Computed values

HSE06 with spin–orbit coupling gives electron transport in AgInGeTe4 [#82] a thermopower S with 1e+18 carriers/cm³ at 900 K of -642 μV K⁻¹, a thermopower S with 1e+19 carriers/cm³ at 900 K of -459 μV K⁻¹, a thermopower S with 1e+20 carriers/cm³ at 900 K of -271 μV K⁻¹ and a thermopower S with 1e+21 carriers/cm³ at 900 K of -115 μV K⁻¹.
r²SCAN predicts that the V-Fe-Ru-Pt compound VFeRuPt [#47] has a formation energy from the elements of -0.34 eV per atom.
r²SCAN predicts that sodium strontium neptunium oxide (Na2SrNpO4) [#10] has a cell volume per atom of 15.1 Å3/atom.
r2SCAN with spin–orbit coupling predicts that electrons in AgRhGeS4 [Imma] (remark: The undoped crystal's own electrons and holes change the coefficient by 10 μV/K or more up to 10¹⁸ per cm³ at 900 K, and the second set's often at heavier doping and lower temperature too. Those values hang on the gap, and on giving electrons and holes the same relaxation time. r2SCAN usually makes a gap too narrow. HSE06 gives these bands a gap of 1.52 eV) has a thermopower S with 1e+18 carriers/cm³ at 600 K of -625 μV K⁻¹, a thermopower S with 1e+19 carriers/cm³ at 600 K of -430 μV K⁻¹, a thermopower S with 1e+20 carriers/cm³ at 600 K of -250 μV K⁻¹ and a thermopower S with 1e+21 carriers/cm³ at 600 K of -105 μV K⁻¹.
HSE predicts that the (010) surface of Zr-Ni-Cu compound Zr2NiCu [#11] (6.2 Å thick) has a workfunction of 3.72 eV.
DFT-LDA gives HgIn2Se2Te2 [C2] a softest optical mode frequency at q = 0 (negative if unstable) of 40.42 cm^-1.
r2SCAN with spin–orbit coupling gives electrons in NaAuF4 [I4/mcm] a thermopower S with 1e+18 carriers/cm³ at 900 K of -840 μV K⁻¹, a thermopower S with 1e+19 carriers/cm³ at 900 K of -642 μV K⁻¹, a thermopower S with 1e+20 carriers/cm³ at 900 K of -444 μV K⁻¹ and a thermopower S with 1e+21 carriers/cm³ at 900 K of -244 μV K⁻¹.
r²SCAN gives Sc5O5N [#12] a dip position in the reflection spectrum of 440 nm and a R at the reflectance dip of 3 %.
DD-RSH-CAM predicts that F on Se's site in Cd2SeS [P3m1] (remark: further charges may be stable) has a charge-state transition level (+/-) referenced to the VBM of 2.19 eV and a charge-state transition level (+/-) under the CBM of 0.07 eV.
r2SCAN and HSE06 predicts that silver copper fluoride (Ag5CuF8) [#82] has a max. longitudinal piezo coefficient e of 0.20 C/m2, an effective d33 along the optimum direction of 5.8 pC/N, a max. piezo charge constant d (shear mode) of 21.1 pC/N, a hydrostatic d coefficient magnitude of 0.0 pC/N, a maximum g33 over all directions of 46.2 mV m/N and a maximum thickness-mode electromechanical coupling coefficient k_t² of 0.4 %.
r²SCAN gives the Ba-Pd-Ag compound BaPdAg2 [#63] a shortest Pd–Ag distance of 2.75 Å and a shortest Ba–Pd distance of 3.07 Å.
GGA-PBEsol predicts that Be3ZnS2Se2 [#160] (-1.5% (0001) biaxial strain) (remark: without LO-TO splitting) has a highest phonon wavenumber at q = 0 (without LO–TO splitting) of 619 cm^-1.
r²SCAN gives Mg2Ag6Al [P42/mnm] (remark: metallic, and in good metals electrons carry most of the heat) a K/G of 2.97, a longitudinal sound velocity of 4.12 km s⁻¹, a transverse speed of sound of 1.99 km s⁻¹, a mean sound speed of 2.23 km s⁻¹, a characteristic Debye temperature Θ of 258 K and a minimum lattice thermal conductivity κ_min of 0.68 W/m·K.
r²SCAN predicts that the (101) surface of manganese platinum boride (MnPtB) [#63] has a workfunction of 4.89 eV.
r2SCAN with spin–orbit coupling predicts that BaTeS2 [#44] (remark: The undoped crystal's own electrons and holes change the coefficient by 10 μV/K or more up to 10¹⁸ per cm³ at 900 K, and the second set's often at heavier doping and lower temperature too. Those values hang on the gap, and on giving electrons and holes the same relaxation time. r2SCAN usually makes a gap too narrow. HSE06 gives these bands a gap of 1.64 eV) has a number density of carriers of each sign without doping at 600 K of 2.8e+15 cm^-3 and a number density of carriers of each sign without doping at 900 K of 2e+17 cm^-3.
r²SCAN gives strontium cobalt germanide (Sr2CoGe2) [#12] a formation energy from the elements of -0.42 eV per atom.
r2SCAN+rVV10 gives Cs5GeAs3 [#62] a root-mean-square displacement of Cs along one axis at 298 K of 0.177 Å, a root-mean-square displacement of Ge along one axis at 298 K of 0.129 Å and a root-mean-square displacement of As along one axis at 298 K of 0.153 Å.
r²SCAN predicts that SrFeAl9 [P63/mmc] has a CIE 1976 lightness of 83, an a* of 2, a colour coordinate b* of -3 and a CIELAB chroma of 3.
r2SCAN+U gives hexagonal lutetium manganite [#185] a dE_g/dP of 10.3 meV/GPa, a calculated bandgap volume deformation potential αV of -1.78 eV, a calculated hydrostatic deformation potential of the lowest direct gap (dE/d ln V) of -1.78 eV, a d ln μ/d ln V of the magnetic moment μ of 0.30 and a K of 172 GPa.
r2SCAN+rVV10 predicts that 1L zirconium diselenide supported on AuIn2 (111) has an unrelaxed interfacial cleavage energy of 0.553 J m-2, a vertical separation dz at the interface of 2.619 Å, a WF of the contact of 4.185 eV and a vacuum level shift on adding the 2D layer of 0.912 eV.
r²SCAN predicts that the Ca-Ag compound Ca3Ag2 [#71] has an imaginary dielectric function ε2 (interband only) at 3 eV of 2.2 and an imaginary dielectric function ε2 (interband only) at 5 eV of 3.1.
HSE gives Gd2GeMoO8 [#82] a calculated minimum direct energy gap of 4.05 eV.
PET-MAD-S 1.6 (machine-learned potential) predicts that yttrium aluminum fluoride (YAlF6) [#225] has a GH of 43.14 GPa, an aggregate Young's modulus Y (VRH) of 112.6 GPa, a C11 of 249.6 GPa, a C12 of 19.57 GPa, a C44 of 19.18 GPa and a ν (Hill average) of 0.305.
r²SCAN gives the Mo-Cr compound Mo5Cr3 [#65] a real part of the relative permittivity at 633 nm of 3.0 and an imaginary part of the dielectric function at 633 nm of 34.